First-principles data

Crystal, Space group, System, Method, Result
cubic Fr2LiBiI6, Fm-3m, -, r²SCAN+rVV10 shifted to the HSE06 gap, long-wavelength index of refraction 2.20; ε∞ 4.86; n at 589 nm 2.38; Vd 7.8; direct absorption edge (α = 1 μm⁻¹) 3.11 eV; computed optical absorption onset relative to Eg 0.32 eV
tetragonal CaNb2Ga4, I4/mmm, -, DFT (r2SCAN), formation energy -0.41 eV per atom
Nb(AsF6)F4, P-1, -, r²SCAN and r²SCAN+rVV10, static dielectric constant ε0 5.1
monoclinic Ba3Pt2As4, C2/m, -, r²SCAN+rVV10, NN Pt–As separation 2.44 Å; NN Ba–As separation 3.30 Å; NN Ba–Pt separation 3.34 Å
tetragonal Pd, I4/mmm, -, DFT (r2SCAN), bulk resistivity times mean free path along the axis where the product is largest 4.56 ×10⁻¹⁶ Ω m²
CsRb3Os2O8, P-3m1, -, DFT (r2SCAN), mean Bader effective charge QB of Cs 0.88 e; mean Bader effective charge QB of Rb 0.89 e; mean Bader effective charge QB of Os 2.30 e; mean Bader effective charge QB of O -1.02 e
Gd2TiO5, Pnma, "(001) surface, ending in O over Gd, from the bulk band edges", hybrid DFT (HSE06), surface EA 1.22 eV
rhombohedral MgGa2Se2S2, R-3m, -, r²SCAN+rVV10, effective mass of conduction electrons within the a–b plane 0.15 m0; me* along c 0.33 m0
La2ScTaO7, Imma, -, DFT (r2SCAN), average on-site force constant of La 194 N/m; average on-site force constant of Sc 215 N/m; average on-site force constant of Ta 443 N/m; average on-site force constant of O 179 N/m
Hf2ZrTiGe4O16, Pmm2, -, hybrid DFT (HSE06), formation energy -2.57 eV per atom
tetragonal MgBeZn2O4, I-42m, -, PBE0, computed band gap Eg 4.68 eV
Y5MgAg4, P4/mmm, -, DFT (r2SCAN), plasma frequency ωp 4.2 eV; Fermi-surface rms of the electron group velocity 0.48 ×10⁶ m/s; total density of states at EF (spin up + spin down) 0.70 per eV per atom; electron-phonon interaction constant λel-ph 0.39; electron–phonon transport coupling constant λtr 0.44; energy below which phonons contribute 50% of the transport coupling constant λtr 8.6 meV